DFT results

cubic calcium peroxide in Pa-3, #205 by r2SCAN+rVV10 → total spin moment 0.00 μB/formula unit
monoclinic Sn3PbCs8Te12 in P2/m, #10 by HSE06+D3 → total spin moment 0.00 μB/formula unit
hexagonal Re2Mo3Hf9 in P63/mmc, #194 by r2SCAN meta-GGA → total spin moment 0.00 μB/formula unit
Sc2RuAlO6 in R-3 by WC (remark: another spin order may be lower) → total spin moment 0.99 μB/formula unit